Calculated properties

compound & space group & method & remark & result \\
\hline
amorphous Sb18As8Te47Se27 & - & r2SCAN+rVV10 & a learned potential made the glass & vibrational contribution to the entropy at 300 K 5.80 k_B per atom; zero-point energy 19.3 meV per atom \\
CaAu5Zn2 & Immm & r²SCAN & - & energy above the convex hull 100 meV per atom; cohesive energy per atom 3.12 eV per atom; total density of states (TDOS) at EF 0.32 per eV per atom; γ_bare 6.08 mJ/(mol K²); D_calc 12.41 g/cm^3; formation enthalpy with spin-orbit coupling -0.356 eV per atom \\